Simulation summary

Within r²SCAN+rVV10, Au<sub>2</sub>O<sub>3</sub>Se<sub>3</sub>S (P1) is found to have a density of 6.75 g/cm³, an energy above competing phases of -16 meV/atom and a cohesive energy of 3.61 eV/atom.
Within r2SCAN meta-GGA, CaAgSi<sub>2</sub> (Cmcm) is found to have a bulk modulus of 77 GPa.
Electrons in Ba2TeSe5 (Cm) was studied in r²SCAN + spin-orbit coupling (remark: The undoped crystal's own electrons and holes change the coefficient by 10 μV/K or more up to 10¹⁸ per cm³ at 600 K and up to 10¹⁹ at 900 K, and the second set's often at heavier doping and lower temperature too. Those values hang on the gap, and on giving electrons and holes the same relaxation time. r2SCAN usually makes a gap too narrow. HSE06 gives these bands a gap of 0.99 eV), where its highest power factor over relaxation time (300 K) equals 24 ×10¹⁰ W/(m K² s), its highest power factor over relaxation time (600 K) equals 66 ×10¹⁰ W/(m K² s) and its highest power factor over relaxation time (900 K) equals 110 ×10¹⁰ W/(m K² s).
CoMn5O12 (C2/m) was studied in r²SCAN+U+rVV10, where its magnetic moment equals 0.89 μB/atom.
Experimentally, Ca3Si2O7 (Ima2) has a density of 2.992 g/cm³ (kilchoanite). Within r2SCAN meta-GGA, kilchoanite (Ca<sub>3</sub>Si<sub>2</sub>O<sub>7</sub>) is found to have an energy above hull of 1 meV/atom, a cohesive energy of 6.26 eV/atom and a density of 3.00 g/cm³.
In vacancy in Cu2InGaS4 (I-4) was studied in r²SCAN with HSE06 band edges (remark: further charges may be stable), where its unpaired electrons (charge -1) equals 2, its unpaired electrons (charge -2) equals 1 and its unpaired electrons (charge -3) equals 0.00.
Zr<sub>4</sub>AuIn<sub>3</sub> (P4/mmm) was studied in r²SCAN+rVV10, where its magnetic moment equals 0.00 μB/atom.
Interstitial Li (Li<sub>i</sub>) in zinc-blende BeS was studied in r²SCAN with HSE06 band edges, where its transition level above valence band (+1/0) equals 3.99 eV and its transition level below conduction band (+1/0) equals 0.10 eV.
Within r²SCAN with HSE06's shift, amorphous Al<sub>0.41</sub>Hf<sub>0.22</sub>Zr<sub>0.21</sub>Sc<sub>0.16</sub>O<sub>1.715</sub> (remark: a learned potential made the glass) is found to have a computed Tauc gap of 5.50 eV and a refractive index at 633 nm of 1.967.
In<sub>4</sub>(P<sub>2</sub>S<sub>6</sub>)<sub>3</sub> (P2<sub>1</sub>/c) was studied in r²SCAN+rVV10, where its hole density of states mass equals 2.2 m_e, its effective density of valence states at 300 K equals 8.2e+19 per cm³ and its distance to the next valence band equals 0.00 eV.
ErMgHg2 (Fm-3m) was studied in DFT-LDA, where its formation energy equals -0.59 eV/atom.
Zr2SnSe5 (P3m1) was studied in r²SCAN+rVV10, where its volume equals 26.8 Å³/atom.
Within r2SCAN meta-GGA, Ba<sub>2</sub>AgAu<sub>6</sub>Bi (C2/m) is found to have a width of hyperbolic range of 0.00 eV and a mean interband ε2 from 800 to 2500 nm of 29.
AgBiP<sub>2</sub>Se<sub>6</sub> (R-3) was studied in r²SCAN+rVV10, where its mean Bader charge (Ag) equals 0.36 e, its mean Bader charge (Bi) equals 1.15 e, its mean Bader charge (P) equals 0.42 e and its mean Bader charge (Se) equals -0.39 e.
Within r2SCAN meta-GGA, Ag<sub>9</sub>ZnAl<sub>2</sub> (P4/mmm) is found to have a permittivity at 633 nm (ε1) of -15 and a permittivity at 633 nm (ε2) of 11.
The (100) surface plane of B19 TiPd (13.6 Å film) was studied in GGA-PBEsol, where its work function equals 4.26 eV.